Computed values

[r2SCAN] NbMo4Ir5 (P4/mmm), 193Ir Mössbauer spectrum: site-averaged isomer shift δ_IS (rel. to Ir metal) = 1.03 mm/s
[r2SCAN] Y2RuIr3Ge4 (P-4m2), 193Ir Mössbauer spectrum: site-averaged isomer shift δ_IS (rel. to Ir metal) = 0.47 mm/s
[r2SCAN] Sc2MoIr5B2 (P4/mbm), 193Ir Mössbauer spectrum: site-averaged isomer shift δ_IS (rel. to Ir metal) = 0.47 mm/s
[r2SCAN] monoclinic IrSi3P3 (P21), 193Ir Mössbauer spectrum: site-averaged isomer shift δ_IS (rel. to Ir metal) = 0.33 mm/s